First-principles data

lithium metaborate (space group #122), calculated at 300 K by DFT (r2SCAN) => median mean free path of heat-carrying phonons 72 nm, median v$_g$ of heat-carrying phonons 6.5 km s⁻¹, median relaxation time τ of the heat carriers 10 ps
Y$_3$O$_4$Cl (space group #63), calculated at 600 K by DFT (r2SCAN) => median mean free path of heat-carrying phonons 2.6 nm, median v$_g$ of heat-carrying phonons 2.7 km s⁻¹, median relaxation time τ of the heat carriers 1.0 ps
MgAl$_2$TeO$_6$ (space group #15), calculated at 600 K by DFT (r2SCAN) => median mean free path of heat-carrying phonons 24 nm, median v$_g$ of heat-carrying phonons 3.4 km s⁻¹, median relaxation time τ of the heat carriers 6.2 ps
Ba$_2$SrCaSb$_2$O (space group #71), calculated at 300 K by r2SCAN+rVV10 => median mean free path of heat-carrying phonons 24 nm, median v$_g$ of heat-carrying phonons 2.1 km s⁻¹, median relaxation time τ of the heat carriers 11 ps